Simulation summary

| crystal | symmetry | case | theory | remark | result |
|---|---|---|---|---|---|
| MnSbSe2Br | Pnma | T/K = 300 | r²SCAN+rVV10 | - | frequency below which phonons contribute 50% of κL in 100 nm grains 37 cm-1; frequency below which phonons contribute 90% of κL in 100 nm grains 115 cm-1 |
| C4H4O4 | P21/c | - | r²SCAN+rVV10 | - | E above hull 174 meV atom⁻¹; E_coh per atom 5.00 eV/atom; theoretical density 1.78 g/cm3 |
| In4GaAs3Sb2(11-20) surface | R3m | 6.6 Å thick film | DFT-r2SCAN | - | CBM depth below vacuum 4.43 eV |
| beta-tin monoselenide | - | Br_Se center | r²SCAN+rVV10 with HSE06 band edges | By its imaginary polar vibration the perfect crystal would distort at 0 K, and these numbers are for the undistorted form | (+/0) donor level below the conduction band 0.00 eV |
| TlAcOBr2 | P4/nmm | - | r²SCAN+rVV10 | - | electron DOS mass mde 0.39 mₑ; effective density of states at the conduction band edge at 300 K 6.2e+18 per cm³; energy of the next conduction band above the lowest one 0.31 eV; effective mass of holes 0.70 mₑ; DOS effective mass m*_DOS (holes) 2.7 mₑ; valence band effective density of states Nv at 300 K 1.1e+20 per cm³ |
| La2MgGeO6 | R-3 | V_Ge center, at the chemical potential limit most favorable to the defect | r²SCAN with HSE06 band edges | further charges may be stable | energy of formation for net charge +4 with the electron chemical potential at the VBM 1.98 eV; energy of formation for net charge +3 with the electron chemical potential at the VBM 2.64 eV; energy of formation for net charge +2 with the electron chemical potential at the VBM 3.74 eV; energy of formation for net charge 0 with the electron chemical potential at the VBM 6.47 eV; energy of formation for net charge -2 with the electron chemical potential at the VBM 9.63 eV; energy of formation for net charge -3 with the electron chemical potential at the VBM 11.29 eV |
| vanadium monosulfide | Cmcm | - | r²SCAN+rVV10 | - | net magnetic moment μ 0.00 μ_B/atom |
| o-hafnia | Pca21 | nearest-neighbor F_O–V_Hf pair | DFT-HSE06 | F_O–v_Hf(+1) can rearrange into a lower defect; the host may rearrange around F_O–v_Hf(+1); the host may rearrange around F_O–v_Hf(0); F_O–v_Hf can rearrange into a lower defect | (+/0) donor level above the valence band 1.15 eV; (+/0) donor level below the conduction band 4.94 eV |
| Bi3Ni4ScO12 | P1 | - | r²SCAN+U+rVV10 | - | net magnetic moment μ 0.00 μ_B/atom |
| HfMn3Co3Ru(01-12) surface | R-3m | - | DFT-r2SCAN | - | surface energy 2.46 J/m^2 |
| EuAu2In4 | Pnma | - | DFT-r2SCAN | - | net magnetic moment μ 0.00 μ_B/atom |
| Nb8Ag | I4/mmm | -1% equibiaxial strain in (001) | DFT-PBEsol | - | lowest optical phonon frequency at Γ (imaginary shown as negative) 111.2 cm-1 |